magnesium aluminate (MgAl2O4) (I-42m) by r2SCAN, harmonic → r2SCAN ratio of the top to the bottom of the first phonon gap (1 if gapless) 1, r2SCAN ZPE 88.1 meV/atom, vibrational entropy S_vib at 298 K (r2SCAN) 92.4 J/(mol K); vs measured: MgAl2O4 (spinel, Fd-3m): standard entropy = 84.535 J/(mol K) (298 K)
27R-SiC (R3m) by r2SCAN, harmonic → r2SCAN ratio of the top to the bottom of the first phonon gap (1 if gapless) 1.17, r2SCAN ZPE 112.0 meV/atom, vibrational entropy S_vib at 298 K (r2SCAN) 16.2 J/(mol K); vs measured: SiC (phase not stated): standard entropy = 17 J/(mol K) (298 K)
Cu3S2 (R-3m) by r2SCAN, harmonic → r2SCAN ratio of the top to the bottom of the first phonon gap (1 if gapless) 1.06, r2SCAN ZPE 30.7 meV/atom, vibrational entropy S_vib at 298 K (r2SCAN) 182.5 J/(mol K)
dinickel silicide (Ni2Si) (P-62m) by r2SCAN, harmonic → r2SCAN ratio of the top to the bottom of the first phonon gap (1 if gapless) 1.06, r2SCAN ZPE 45.1 meV/atom, vibrational entropy S_vib at 298 K (r2SCAN) 75.0 J/(mol K)
CsSc4Se6 (P2/m) by r2SCAN, harmonic → r2SCAN ratio of the top to the bottom of the first phonon gap (1 if gapless) 1.09, r2SCAN ZPE 27.8 meV/atom, vibrational entropy S_vib at 298 K (r2SCAN) 405 J/(mol K)
Li2ZnNi2TiO6 (C2/m) by harmonic phonons (r2SCAN, with PBEsol+U's Born charges) → r2SCAN ratio of the top to the bottom of the first phonon gap (1 if gapless) 1, r2SCAN ZPE 63.7 meV/atom, vibrational entropy S_vib at 298 K (r2SCAN) 215 J/(mol K), molar heat capacity at constant volume at 298 K (harmonic, r²SCAN) 235 J/(mol K), volumetric lattice heat capacity CV/V at 298 K from r2SCAN harmonic phonons 3.65 MJ/(m³·K)
Li13Ni6Ge5O21F3 (Cm) by harmonic phonons (r2SCAN, with PBEsol+U's Born charges) → r2SCAN ratio of the top to the bottom of the first phonon gap (1 if gapless) 1, r2SCAN ZPE 69.7 meV/atom, vibrational entropy S_vib at 298 K (r2SCAN) 763 J/(mol K), molar heat capacity at constant volume at 298 K (harmonic, r²SCAN) 902 J/(mol K), volumetric lattice heat capacity CV/V at 298 K from r2SCAN harmonic phonons 3.65 MJ/(m³·K)
ScTi2N3 (C2/m), element: Ti by r2SCAN, harmonic → r2SCAN ratio of the top to the bottom of the first phonon gap (1 if gapless) 1.13, r2SCAN ZPE 73.6 meV/atom, vibrational entropy S_vib at 298 K (r2SCAN) 88.2 J/(mol K), Ti phonon band center from r2SCAN 254 1/cm, titanium mean force constant ⟨F⟩ calculated with r2SCAN 198 N/m, 1D u_rms(Ti) at 0 K (r2SCAN) 0.0391 angstrom